Calculated properties

Hf3Ru4P4 in Immm, No. 71 / DFT-r2SCAN / unit cell volume (Z = 2): 325.4 Å³
Hg4Zn4Se7S in P1, No. 1 / DFT-HSE06 / unit cell volume: 410.4 Å³ / number of formula units Z: 1
RbKAuSb in P21/m / PET-OMAD-S (machine-learned potential) / unit cell volume (8 atoms): 275.4 Å³
Nb2B2C in P-3m1, No. 164 / DFT-r2SCAN / unit cell volume: 150.4 Å³ / number of formula units Z: 3 / volume per atom: 10.03 Å³
W2Mo in Cmcm, No. 63 / EAM (force field) / unit cell volume: 190.7 Å³ / number of atoms in the cell: 12
YScIn2N4 in P-42m, No. 111 / DFT-HSE06 / unit cell volume (Z = 1): 126.7 Å³
wurtzite GeSi in P6_3mc, No. 186 / DFT-r2SCAN / unit cell volume: 85.20 Å³ / number of formula units Z: 2
lithium hexafluorostannate in P4_2/mnm, No. 136 / DFT-r2SCAN / unit cell volume: 201.4 Å³ / number of formula units Z: 2
YTi2Ru3 in P4/mmm, No. 123 / DFT-r2SCAN / unit cell volume: 96.37 Å³ / number of atoms in the cell: 6
HfTiRuN3 in I4mm, No. 107 / SG4 / unit cell volume: 122.6 Å³ / number of formula units Z: 2
TlCu14In7Ga6O28 in P-3, No. 147 / r2SCANh / unit cell volume: 698.3 Å³ / number of atoms in the cell: 56 / volume per atom: 12.47 Å³
Ti6Ga2As in P-62m, No. 189 / DFT-PBEsol / unit cell volume: 143.4 Å³ / number of atoms in the cell: 9 / volume per atom: 15.93 Å³
InBN2 in Pmn2_1, No. 31 / DFT-PBEsol / unit cell volume: 78.48 Å³ / number of atoms in the cell: 8
MgZn in P63/mmc / DFT-PBEsol / unit cell volume: 209.5 Å³ / number of formula units Z: 6
α-boron in R-3m, No. 166 / PET-MAD-S 1.6 (machine-learned potential) / unit cell volume (hexagonal axes): 256.8 Å³ / number of atoms in the cell: 36
Tb3Co3Ga in Cmcm, No. 63 / DFT-r2SCAN / unit cell volume: 537.0 Å³ / number of formula units Z: 4
Mg3PdP2 in P-4m2, No. 115 / DFT-r2SCAN / unit cell volume: 108.2 Å³ / number of formula units Z: 1
NbSe2Cl2 in C2/m, No. 12 / HSE06+D3(BJ) / unit cell volume (20 atoms): 437.6 Å³
Ba3RaPd2O6 in C2 / PET-MAD-S 1.6 (machine-learned potential) / unit cell volume: 425.3 Å³ / number of atoms in the cell: 24 / volume per atom: 17.72 Å³
InAlP2 in I-42d, No. 122 / PET-OMAD-S (machine-learned potential) / unit cell volume: 363.7 Å³ / number of formula units Z: 4
gallium antimonide in P4_2/mnm, No. 136 / DFT-PBEsol / unit cell volume (8 atoms): 241.3 Å³ / volume per atom: 30.17 Å³
ilmenite-type sodium bismuthate / r2SCAN+rVV10 / unit cell volume (hexagonal axes, Z = 6): 422.1 Å³ / volume per atom: 14.07 Å³
LaMgRh2 in P4/mmm, No. 123 / DFT-r2SCAN / unit cell volume: 74.76 Å³ / number of formula units Z: 1
AlSbO4 in P-421m / DFT-PBE / unit cell volume (Z = 2): 127.4 Å³